Simulation summary

Compound & Symmetry & System & Method & Result \\
\hline
NbIrPb & F$\bar{4}$3m & - & TASK & hole mass (harmonic mean over directions) 0.674 m_e \\
thallium indium disulfide-III & P6$_{3}$/mmc & hole-type charge carriers & HSE06+SOC & highest power factor over relaxation time (300 K) 7.6 ×10¹⁰ W/(m K² s); highest power factor over relaxation time (600 K) 16 ×10¹⁰ W/(m K² s); highest power factor over relaxation time (900 K) 25 ×10¹⁰ W/(m K² s) \\
scheelite-type calcium tungsten oxide & - & self-trapped hole (STH) & r2SCAN meta-GGA & trapping energy 0.45 eV; level above valence band 1.65 eV; distortion energy 1.20 eV \\
CuAu(101) on LiNbO3(11−20) (lithium niobate structure) & - & - & r2SCAN+rVV10 with HSE06 band edges & electron barrier 0.92 eV \\